Simulation summary

Crystal  Space group  Method  Remark  Bulk over shear modulus  Longitudinal sound speed [km/s]  Transverse sound speed [km/s]  Mean sound speed [km/s]  Debye temperature [K]  Minimum lattice thermal conductivity [W/(m K)]
WMo3Se4S4  P3m1  r2SCAN+rVV10  -  1.42  4.02  2.42  2.68  297  0.68
TaPd6Te  P4/mmm  r²SCAN  metallic, and in good metals electrons carry most of the heat  3.80  4.18  1.84  2.08  245  0.68
Hf5CuSb3  P63/mcm  r²SCAN  metallic, and in good metals electrons carry most of the heat  1.81  4.35  2.45  2.73  299  0.70
SrCuCoF6  C2  r2SCAN+U  -  3.07  4.86  2.32  2.61  320  0.90
Y2Ni16Al  R3m  r²SCAN  metallic, and in good metals electrons carry most of the heat  2.08  5.90  3.19  3.56  459  1.3
Ho4Sb3  I-43d  r2SCAN+rVV10  metallic, and in good metals electrons carry most of the heat  2.14  3.69  1.98  2.21  220  0.48
Sc5CuIn4  P4/mmm  r²SCAN  metallic, and in good metals electrons carry most of the heat  1.91  4.69  2.60  2.90  311  0.72
CaIn2As2  P63/mmc  r2SCAN+rVV10  -  1.60  4.39  2.56  2.84  284  0.60